First-principles data

TlHf5N4 in R-3m by DFT-r2SCAN => bulk modulus 206 GPa
cubic Ni2SiSe4 in Fd-3m by DFT-PBEsol => bulk modulus 92 GPa
MnPdSb4 in P2/m by DFT-r2SCAN => bulk modulus 64 GPa
Co4CuSe8 in F-43m by PET-OMat-S (machine-learned potential) => bulk modulus 56 GPa
orthorhombic Sn2RhMg in Cmcm by DFT-r2SCAN => bulk modulus 94 GPa
tetragonal PdRhY2 in P4/mmm by DFT-r2SCAN => bulk modulus 106 GPa
monoclinic HfPbTl2S4 in C2/c by r²SCAN+rVV10 => bulk modulus 49 GPa
β-chromium arsenate by r²SCAN+U => bulk modulus 109 GPa